tetragonal neptunium sulfide (NpS2) in P4/nmm; WC; N(E) within ~0.2 eV of EF: 1.850 states/eV per atom; spin polarization near the Fermi level: 83.93 %; largest on-site spin moment: 3.376 μB
monoclinic strontium nickel plutonium oxide (Sr2NiPuO6) in P21/c; r2SCAN+U; m(Ni): 1.61 μB; m(Pu): 2.32 μB